{"compound": "cristobalite-like BPO4", "system": "B-site vacancy, defect formation energy minimized over growth conditions", "method": "r2SCAN with HSE06 band edges", "remark": "further charges may be stable", "E_form (EF at midgap) [eV]": 2.68}
{"compound": "trigonal Ag1 As1 O6 Te1", "space_group": "P-31c, no. 163", "system": "Pm dopant on an Ag site, Δμ from equilibrium with the host's decomposition products", "method": "r2SCAN with HSE06 band edges", "remark": "further charges may be stable", "E_form (EF at midgap) [eV]": 1.17}
{"compound": "monoclinic Ag2 Hg1 S1 Se3 Sn1", "space_group": "Cm, no. 8", "system": "Se-site vacancy, 2a site, fractional coordinates 0.65, 0, 0.22, growth limit where the defect forms most readily", "method": "r2SCAN+rVV10 with HSE06 band edges", "remark": "further charges may be stable", "E_form (EF at midgap) [eV]": 1.39}
{"compound": "hexagonal As1 Ba1 Li1", "space_group": "P-6m2, no. 187", "system": "H interstitial, defect formation energy minimized over growth conditions", "method": "r2SCAN+rVV10 with HSE06 band edges", "E_form (EF at midgap) [eV]": 0.27}
{"compound": "perovskite CaZrS3", "space_group": "Pnma, no. 62", "system": "F dopant on a S site, 4c site (0.46, 0.25, 0.63), most favorable growth conditions for this defect", "method": "r2SCAN with HSE06 band edges", "E_form (EF at midgap) [eV]": 0.23}
{"compound": "monoclinic Er1 Na1 O2", "space_group": "C2/c, no. 15", "system": "Na-on-Er antisite, lattice site 4e (0, 0.31, 0.25), growth environment where the defect forms most readily", "method": "r2SCAN with HSE06 band edges", "remark": "further charges may be stable", "E_form (EF at midgap) [eV]": -1.51}
{"compound": "monoclinic Ga1 Ge1 N1 Sr2", "space_group": "P21/m, no. 11", "system": "Li dopant on a Sr site, lattice site 2e (0.2, 0.25, 0.97), growth environment where the defect forms most readily", "method": "r2SCAN with HSE06 band edges", "E_form (EF at midgap) [eV]": 1.18}
{"compound": "orthorhombic Ba1 S3 Te1", "space_group": "Pnma, no. 62", "system": "P dopant on a S site, Wyckoff position 8d at (0.12, 0.51, 0.84), chemical potential limit that minimizes the defect formation energy", "method": "r2SCAN+rVV10 with HSE06 band edges", "E_form (EF at midgap) [eV]": 3.47}
{"compound": "triclinic Ca1 F6 Sn2", "space_group": "P-1, no. 2", "system": "Li dopant on a Ca site, defect formation energy minimized over growth conditions", "method": "r2SCAN+rVV10 with HSE06 band edges", "E_form (EF at midgap) [eV]": 0.82}
{"compound": "cubic ordered Cd0.25Zn0.75Te", "space_group": "P-43m, no. 215", "system": "native Zn interstitial, defect formation energy minimized over growth conditions", "method": "r2SCAN+rVV10 with HSE06 band edges", "E_form (EF at midgap) [eV]": 2.06}
{"compound": "delafossite AgRhO2", "system": "S dopant on an O site, defect formation energy minimized over growth conditions", "method": "r2SCAN with HSE06 band edges", "E_form (EF at midgap) [eV]": 2.16}
{"compound": "Na2CaZrSi2O7F2", "space_group": "P21/c", "system": "Mg on Na's site, site 4e at 0.11 0.07 0.12, in the growth that favours it most", "method": "r2SCAN with HSE06 band edges", "E_form (EF at midgap) [eV]": -0.79}
{"compound": "ilmenite-type CuVO3", "space_group": "R-3", "system": "N on O's site, in the growth that favours it most", "method": "r2SCAN with HSE06 band edges", "E_form (EF at midgap) [eV]": 2.61}
{"compound": "monoclinic Cd1 Mg2 Te3", "space_group": "Cc, no. 9", "system": "H interstitial, defect formation energy minimized over growth conditions", "method": "r2SCAN+rVV10 with HSE06 band edges", "E_form (EF at midgap) [eV]": 1.98}
{"compound": "CaAgScS3", "space_group": "P21/m", "system": "S vacancy, site 2e at 0.69 0.25 0.96, in the growth that favours it most", "method": "r2SCAN with HSE06 band edges", "remark": "further charges may be stable; From another starting structure this defect rearranged the whole cell, so a lower form exists, its energies are upper limits, and its levels may be wrong", "E_form (EF at midgap) [eV]": 1.04}
{"compound": "MgHfN2", "space_group": "I41/amd", "system": "interstitial H, in the growth that favours it most", "method": "r2SCAN with HSE06 band edges", "E_form (EF at midgap) [eV]": 0.94}
{"compound": "tetragonal Br4 O1 W1", "space_group": "I4, no. 79", "system": "Br-site vacancy, Δμ from equilibrium with the host's decomposition products", "method": "r2SCAN+rVV10 with HSE06 band edges", "remark": "further charges may be stable", "E_form (EF at midgap) [eV]": 0.39}
{"compound": "tetragonal Al1 Cu1 Ge1 S4", "space_group": "I-4, no. 82", "system": "Ga dopant on a Ge site, defect formation energy minimized over growth conditions", "method": "r2SCAN with HSE06 band edges", "remark": "further charges may be stable", "E_form (EF at midgap) [eV]": 0.04}
{"compound": "orthorhombic ordered Hg0.75Cd0.25S", "space_group": "Pmn21, no. 31", "system": "F dopant on a S site, 2a site, fractional coordinates 0, 0.83, 0.13, growth limit where the defect forms most readily", "method": "r2SCAN+rVV10 with HSE06 band edges", "E_form (EF at midgap) [eV]": 0.51}
{"compound": "orthorhombic Ag1 Cu1 S1", "space_group": "Pnma, no. 62", "system": "Co dopant on a Cu site, defect formation energy minimized over growth conditions", "method": "r2SCAN with HSE06 band edges", "E_form (EF at midgap) [eV]": 1.17}
{"compound": "monoclinic B1 S2", "space_group": "P21/c, no. 14", "system": "H interstitial, defect formation energy minimized over growth conditions", "method": "r2SCAN+rVV10 with HSE06 band edges", "E_form (EF at midgap) [eV]": 1.65}
{"compound": "BaTe4O9", "space_group": "C2/c", "system": "Cl on O's site, site 8f at 0.11 0.26 0.43, in the growth that favours it most", "method": "r2SCAN with HSE06 band edges", "E_form (EF at midgap) [eV]": 1.50}
{"compound": "wurtzite AlAs", "space_group": "P63mc, no. 186", "system": "Se dopant on an As site, defect formation energy minimized over growth conditions", "method": "r2SCAN with HSE06 band edges", "remark": "further charges may be stable", "E_form (EF at midgap) [eV]": 0.33}
{"compound": "AgSO3F", "space_group": "P21", "system": "Ag vacancy, site 2a at 0.21 0 0.19, in the growth that favours it most", "method": "r2SCAN with HSE06 band edges", "remark": "further charges may be stable; Its formation energy is below zero at every Fermi level, so either the crystal takes up this defect in bulk, or a competing phase that would limit it isn't listed", "E_form (EF at midgap) [eV]": -0.87}